With PBEsol, we obtain for HgInPSe [R3m] a c<sub>44</sub> of 19.19 GPa, a polycrystalline Poisson's ratio ν (Hill average) of 0.330, a longitudinal wave velocity of the polycrystalline aggregate of 3.675 km s⁻¹, a speed of sound (shear waves, polycrystal) of 1.850 km s⁻¹ and a Debye temperature Θ<sub>D</sub> from the average sound velocity of 205.9 K.